LuScIr [Pnma, #62] / r²SCAN / magnetic moment 0.00 μB per formula unit
Ba2WO5 [Pnma, #62] / r²SCAN / magnetic moment 0.00 μB per formula unit